AuCdSb [F-43m] by PET-OMat-S (machine-learned potential) => cell volume 301.0 Å³, number of formula units Z 4
TaNbCo10 [C2/m] by DFT (r2SCAN) => unit cell volume 280.2 Å³, number of atoms in the cell 24
Y2S3 [P-4m2] by r2SCAN+rVV10 => conventional cell volume 111.0 Å³, number of atoms in the cell 5
Cu3Au-type PdCu3 by DFT (PBEsol) => volume of the conventional unit cell (4 atoms) 48.60 Å³
low quartz (SiO2) by SevenNet-l3i5 (machine-learned potential) => unit cell volume (Z = 3) 120.8 Å³, volume per atom 13.42 Å³
ScClF6 [Cmcm] by DFT (r2SCAN) => unit cell volume 508.5 Å³, number of atoms in the cell 32, volume per atom 15.89 Å³
Ba4ZnCuH12 [Cmmm] by MACE-MPA-0 (machine-learned potential) => cell volume 502.0 Å³, number of formula units Z 2
zincblende GaSb [F-43m] by LAK => volume of the unit cell 245.4 Å³, number of formula units Z 4
natroxalate (NaCO2) by WC => cell volume (16 atoms) 190.1 Å³, volume per atom 11.88 Å³
HgBrI [Cmc21] by r2SCAN+D3(BJ) => cell volume 438.5 Å³, number of formula units Z 4
anti-Ruddlesden-Popper Sr4P2O [I4/mmm] by DFT (PBE) => unit-cell volume (Z = 2) 373.1 Å³, volume per atom 26.65 Å³
Co4BiB3O10 [Cm] by PBE+U => unit-cell volume (Z = 2) 402.1 Å³
RbTlIn2I4 [P2/m] by optB88-vdW => unit-cell volume 360.3 Å³, number of formula units Z 1
Na2ZrF6 [P-62m] by DFT (r2SCAN) => cell volume 100.8 Å³, number of formula units Z 1, volume per atom 11.20 Å³
CoNiSi [P63/mmc] by DFT (PBEsol) => volume of the conventional unit cell (6 atoms) 62.81 Å³, volume per atom 10.47 Å³
NaHSe [P21/m] by AM05 => volume of the conventional unit cell (Z = 2) 118.0 Å³